DFT results

formula  symmetry  functional  remark  result
Nb₅P₆Ta  Amm2, #38  PBEsol  -  conventional cell volume (24 atoms) 373.2 Å³
MoSSe₃Ta  P3m1, #156  rVV10  -  volume of the conventional unit cell 128.5 Å³; number of formula units Z 1
Au₃PY  I4mm, #107  PBEsol  -  unit-cell volume 189.8 Å³; number of atoms in the cell 10; volume per atom 18.98 Å³
marshite (CuI)  -  WC  -  unit cell volume 210.4 Å³; number of atoms in the cell 8
H₄K₂Li₂Pd  I4/mmm, #139  r2SCAN  -  unit cell volume 262.3 Å³; number of atoms in the cell 18
Mn3Co  Pm-3m  LDA  doubtful  cell volume 39.75 Å³; number of formula units Z 1; volume per atom 9.938 Å³
Ir3PtSn4  R3  r2SCAN  -  cell volume (hexagonal axes) 428.4 Å³; number of atoms in the cell 24
As₃GaIn₂  P3m1, #156  r2SCAN  -  conventional cell volume (6 atoms) 159.6 Å³; volume per atom 26.59 Å³